Calculated properties

Compound; Symmetry; Functional; Remark; Result; measured
NdN; Fm-3m; HSE06; -; "ε∞ 11.2; refraction index 3.35; birefringence 0.000; below-gap reflectance 0.291; electronic polarizability 6.32 Å³ per formula unit"; -
orthorhombic HoGaO3; Pnma, no. 62; r²SCAN; -; "ε∞ 4.18; ionic dielectric constant ε_ion 14.2; refraction index 2.04; birefringence 0.033; below-gap reflectance 0.118; electronic polarizability 6.66 Å³ per formula unit"; -
orthorhombic Sr2GdCu2GaO7; Ima2, no. 46; HSE06; -; "ε∞ 4.18; refraction index 2.04; birefringence 0.146; below-gap reflectance 0.118; electronic polarizability 20.8 Å³ per formula unit"; -
LaAg5F8; I-4m2; r²SCAN; has imaginary modes; "ε∞ 3.29; ionic dielectric constant ε_ion 7.52; refraction index 1.82; birefringence 0.007; below-gap reflectance 0.084; electronic polarizability 22.1 Å³ per formula unit"; -
tetragonal Nd2NiO4; P4_2/ncm, no. 138; r²SCAN+U and HSE06; -; "ε∞ 4.48; ionic dielectric constant ε_ion 13.8; refraction index 2.12; birefringence 0.067; below-gap reflectance 0.128; electronic polarizability 11.8 Å³ per formula unit"; -
monoclinic La2(SO4)3; C2/c, no. 15; HSE06; -; "ε∞ 2.63; refraction index 1.62; birefringence 0.045; below-gap reflectance 0.056; electronic polarizability 21.1 Å³ per formula unit"; -
Ba3SrRu2O9; C2/c; r²SCAN and HSE06; -; "ε∞ 4.45; ionic dielectric constant ε_ion 18.7; refraction index 2.11; birefringence 0.095; below-gap reflectance 0.127; electronic polarizability 29.8 Å³ per formula unit"; -
Ba2Al2O5; Imma; HSE06; -; "ε∞ 3.56; refraction index 1.89; birefringence 0.003; below-gap reflectance 0.095; electronic polarizability 13.5 Å³ per formula unit"; -
monoclinic SrCuIrO6; C2, no. 5; r²SCAN and HSE06; -; "ε∞ 6.13; ionic dielectric constant ε_ion 6.44; refraction index 2.48; birefringence 0.770; below-gap reflectance 0.180; electronic polarizability 18.4 Å³ per formula unit"; -
CaNiH3BP2O10; C2/c; HSE06; -; "ε∞ 2.70; refraction index 1.64; birefringence 0.043; below-gap reflectance 0.059; electronic polarizability 15.1 Å³ per formula unit"; -
monoclinic MnSb4S7; C2/m, no. 12; HSE06; -; "ε∞ 12.1; refraction index 3.48; birefringence 1.074; below-gap reflectance 0.307; electronic polarizability 53.3 Å³ per formula unit"; -
trigonal WMo3Te4Se4; P3m1, no. 156; r²SCAN and r²SCAN+rVV10; -; "ε∞ 14.3; ionic dielectric constant ε_ion 0.72; refraction index 3.79; birefringence 1.445; below-gap reflectance 0.339; electronic polarizability 53.9 Å³ per formula unit"; -
CsAsF4; P21; HSE06; -; "ε∞ 2.12; refraction index 1.45; birefringence 0.060; below-gap reflectance 0.034; electronic polarizability 8.11 Å³ per formula unit"; -
rhombohedral ScSb3Te6; R-3m, no. 166; r²SCAN and r²SCAN+rVV10; -; "ε∞ 21.3; ionic dielectric constant ε_ion 33.7; refraction index 4.61; birefringence 1.329; below-gap reflectance 0.414; electronic polarizability 67.3 Å³ per formula unit"; -
monoclinic Ca2CuF8; C2/m, no. 12; HSE06; -; "ε∞ 2.97; refraction index 1.72; birefringence 0.148; below-gap reflectance 0.070; electronic polarizability 13.4 Å³ per formula unit"; -
tetragonal Zr2FePdSb2; I-42d, no. 122; r²SCAN; -; "ε∞ 18.4; ionic dielectric constant ε_ion 10.7; refraction index 4.28; birefringence 0.012; below-gap reflectance 0.386; electronic polarizability 24.5 Å³ per formula unit"; -
monoclinic Ga2Te5; C2/m, no. 12; r²SCAN and r²SCAN+rVV10; -; "ε∞ 12.2; ionic dielectric constant ε_ion 18.2; refraction index 3.50; birefringence 1.150; below-gap reflectance 0.309; electronic polarizability 42.2 Å³ per formula unit"; -
monoclinic NaCuO2; C2/m, no. 12; HSE06; -; "ε∞ 4.56; refraction index 2.14; birefringence 1.173; below-gap reflectance 0.131; electronic polarizability 5.90 Å³ per formula unit"; -
orthorhombic YWN3; Cmcm, no. 63; HSE06; -; "ε∞ 6.91; refraction index 2.63; birefringence 0.329; below-gap reflectance 0.201; electronic polarizability 10.8 Å³ per formula unit"; -
tetragonal GaN; P4_2/mnm, no. 136; r²SCAN; -; "ε∞ 5.26; ionic dielectric constant ε_ion 4.32; refraction index 2.29; birefringence 0.003; below-gap reflectance 0.154; electronic polarizability 3.33 Å³ per formula unit"; "GaN (hexagonal, P63mc): refractive index = 2.33 (at 1240 nm, at 1 eV); GaN (wurtzite, P63mc): electronic permittivity = 5.35 (high-frequency)"
KAg2PS4; I-42m; r²SCAN; -; "ε∞ 5.35; ionic dielectric constant ε_ion 4.01; refraction index 2.31; birefringence 0.148; below-gap reflectance 0.157; electronic polarizability 25.6 Å³ per formula unit"; -
orthorhombic RbSrPO4; Pnma, no. 62; HSE06; -; "ε∞ 2.69; refraction index 1.64; birefringence 0.003; below-gap reflectance 0.059; electronic polarizability 8.84 Å³ per formula unit"; -
hexagonal Ba3V2Se3S4; P6_3, no. 173; r²SCAN+rVV10 and PBEsol+U; -; "ε∞ 7.35; ionic dielectric constant ε_ion 7.01; refraction index 2.71; birefringence 0.183; below-gap reflectance 0.213; electronic polarizability 52.8 Å³ per formula unit"; -
trigonal Zn2SeS; P3m1, no. 156; r²SCAN; -; "ε∞ 5.84; ionic dielectric constant ε_ion 3.08; refraction index 2.42; birefringence 0.020; below-gap reflectance 0.172; electronic polarizability 12.5 Å³ per formula unit"; -